Simulation summary

Sr2Pd4As3 (space group I-4m2), +0.5% biaxial strain in the (001) plane
functional: GGA-PBEsol
electronic DOS in a window of about ±0.2 eV centered on the Fermi energy: 0.439 states/eV per atom
E_strained − E_unstrained: 0.278 meV atom⁻¹
average of the two in-plane principal stresses (tension taken as positive): 0.666 GPa

L21 Co2MnGa
functional: DFT-LDA
electronic DOS in a window of about ±0.2 eV centered on the Fermi energy: 0.554 states/eV per atom
Fermi-surface average of vF: 1.915 10⁵ m/s
spin polarization around the Fermi energy: 79.61 %
highest spin magnetic moment among all atomic sites: 2.547 Bohr magnetons
measured: ordered moment 3 μB (L21, for Mn)

Ge2Si2C (space group Imm2, orthorhombic)
functional: GGA-PBEsol
electronic DOS in a window of about ±0.2 eV centered on the Fermi energy: 0.127 states/eV per atom
Hill-averaged shear modulus GH: 64.16 GPa
E_VRH: 160.1 GPa
Hill-averaged Poisson ratio: 0.248
empirically estimated Vickers hardness: 9.688 GPa
vL (polycrystal): 6.744 km s⁻¹

In2Sn7 (space group P-31m, trigonal), +0.5% (0001) biaxial strain
functional: GGA-PBEsol
electronic DOS in a window of about ±0.2 eV centered on the Fermi energy: 0.448 states/eV per atom
average of the two in-plane principal stresses (tension taken as positive): 0.556 GPa